Simulation summary

Crystal, Symmetry, Functional, Result
ScMg2Ni, Cmcm, r2SCAN, average atomic basin volume of scandium from Bader analysis 14.5 Å3; average atomic basin volume of magnesium from Bader analysis 10.3 Å3; average atomic basin volume of nickel from Bader analysis 38.7 Å3
BaTiGe2O7, C2, r2SCAN, average atomic basin volume of barium from Bader analysis 22.1 Å3; average atomic basin volume of titanium from Bader analysis 7.3 Å3; average atomic basin volume of germanium from Bader analysis 8.0 Å3; average atomic basin volume of oxygen from Bader analysis 14.5 Å3
YHIBr, R3m, r2SCAN+rVV10, average atomic basin volume of yttrium from Bader analysis 14.3 Å3; average atomic basin volume of hydrogen from Bader analysis 8.1 Å3; average atomic basin volume of iodine from Bader analysis 40.3 Å3; average atomic basin volume of bromine from Bader analysis 34.5 Å3
Y2RhZn, Amm2, r2SCAN, average atomic basin volume of yttrium from Bader analysis 17.2 Å3; average atomic basin volume of rhodium from Bader analysis 30.3 Å3; average atomic basin volume of zinc from Bader analysis 24.3 Å3
ScTiSbO6, P-31c, r2SCAN, average atomic basin volume of scandium from Bader analysis 8.8 Å3; average atomic basin volume of titanium from Bader analysis 6.8 Å3; average atomic basin volume of antimony from Bader analysis 8.8 Å3; average atomic basin volume of oxygen from Bader analysis 13.1 Å3
TaV6Ru5, Immm, r2SCAN, average atomic basin volume of tantalum from Bader analysis 15.9 Å3; average atomic basin volume of vanadium from Bader analysis 9.7 Å3; average atomic basin volume of ruthenium from Bader analysis 18.0 Å3
ScTiRu2, P4/mmm, r2SCAN, average atomic basin volume of scandium from Bader analysis 9.4 Å3; average atomic basin volume of titanium from Bader analysis 9.8 Å3; average atomic basin volume of ruthenium from Bader analysis 20.9 Å3
AgCu2NiCl6, P-1, r2SCAN+U, average atomic basin volume of silver from Bader analysis 18.7 Å3; average atomic basin volume of copper from Bader analysis 14.8 Å3; average atomic basin volume of nickel from Bader analysis 10.2 Å3; average atomic basin volume of chlorine from Bader analysis 25.2 Å3
La2MgAg, P4/mmm, r2SCAN, average atomic basin volume of lanthanum from Bader analysis 28.8 Å3; average atomic basin volume of magnesium from Bader analysis 27.9 Å3; average atomic basin volume of silver from Bader analysis 32.4 Å3
Zr5CBi3, P63/mcm, r2SCAN, average atomic basin volume of zirconium from Bader analysis 16.4 Å3; average atomic basin volume of carbon from Bader analysis 14.5 Å3; average atomic basin volume of bismuth from Bader analysis 31.5 Å3
Sc3ZrIn4, Pmma, r2SCAN, average atomic basin volume of scandium from Bader analysis 13.7 Å3; average atomic basin volume of zirconium from Bader analysis 20.1 Å3; average atomic basin volume of indium from Bader analysis 29.2 Å3
Ta4NiGe, I422, r2SCAN, average atomic basin volume of tantalum from Bader analysis 16.3 Å3; average atomic basin volume of nickel from Bader analysis 14.6 Å3; average atomic basin volume of germanium from Bader analysis 16.8 Å3
Y2Ge2O7, P-1, r2SCAN, average atomic basin volume of yttrium from Bader analysis 12.4 Å3; average atomic basin volume of germanium from Bader analysis 7.7 Å3; average atomic basin volume of oxygen from Bader analysis 14.3 Å3
K4InPu3O12, P-1, r2SCAN+U, average atomic basin volume of potassium from Bader analysis 17.8 Å3; average atomic basin volume of indium from Bader analysis 12.2 Å3; average atomic basin volume of plutonium from Bader analysis 14.0 Å3; average atomic basin volume of oxygen from Bader analysis 14.7 Å3
Cr5Rh6Sn, Immm, r2SCAN, average atomic basin volume of chromium from Bader analysis 10.5 Å3; average atomic basin volume of rhodium from Bader analysis 17.0 Å3; average atomic basin volume of tin from Bader analysis 15.4 Å3
RbAg2(CO3)2, P-1, r2SCAN, average atomic basin volume of rubidium from Bader analysis 27.7 Å3; average atomic basin volume of silver from Bader analysis 20.9 Å3; average atomic basin volume of carbon from Bader analysis 3.1 Å3; average atomic basin volume of oxygen from Bader analysis 15.7 Å3